{"compound": "SnC5Si2", "space_group": "#156", "method": "GGA-PBE", "cell volume V [Å³]": 88.74, "number of atoms in the cell": 8, "volume per atom [Å³]": 11.09}
{"compound": "Sr3Mg3FeBi4", "space_group": "#186", "method": "GGA-PBE", "volume of the conventional unit cell [Å³]": 695.2, "number of atoms in the cell": 22, "volume per atom [Å³]": 31.60}